{"formula": "HfZr", "sg": "P6̄m2", "xc": "LDA", "unit cell volume (2 atoms) [Å³]": 42.70}
{"formula": "CdMg₄O₆Zn", "sg": "P3̄m1", "xc": "PBEsol", "unit cell volume [Å³]": 120.1, "number of atoms in the cell": 12, "volume per atom [Å³]": 10.01}